PbSi7C8 in P3m1 by GFN1-xTB (tight binding) -> volume of the conventional unit cell (16 atoms) 191.2 Å³
InCu2PdCo in P3m1 by DFT (r2SCAN) (remark: not the ground state) -> volume of the conventional unit cell 76.26 Å³, number of formula units Z 1
ZnAgAu2Ti2Mg2 in P-4m2 by hybrid DFT (HSE06) -> volume of the conventional unit cell (Z = 1) 135.0 Å³
GaY3N in Pm-3m by DFT (LDA) -> volume of the conventional unit cell (5 atoms) 100.6 Å³, volume per atom 20.12 Å³
GaAgRbF5 in Pmmm by DFT-PBEsol -> volume of the conventional unit cell 131.9 Å³, number of atoms in the cell 8
orthorhombic SnAg3 by DFT-PBEsol -> volume of the conventional unit cell 145.3 Å³, number of formula units Z 2
Sn2HfGeO8 in Cmm2 by DFT-PBEsol -> volume of the conventional unit cell 277.5 Å³, number of formula units Z 2
Zr2Si2TeSe in P4mm by DFT (r2SCAN) -> volume of the conventional unit cell 125.4 Å³, number of formula units Z 1, volume per atom 20.90 Å³
Ga2AlPd4Sc in P4/mmm by OFR2 -> volume of the conventional unit cell 119.3 Å³, number of atoms in the cell 8
GaAl3InCuS8 in R3m by hybrid DFT (HSE06) -> volume of the conventional unit cell (hexagonal axes) 782.6 Å³, number of formula units Z 3
InAsO4 in Cmcm by DFT (r2SCAN) -> volume of the conventional unit cell 314.4 Å³, number of atoms in the cell 24
SnMgO3 in Cmcm by r²SCAN+rVV10 -> volume of the conventional unit cell (20 atoms) 214.0 Å³, volume per atom 10.70 Å³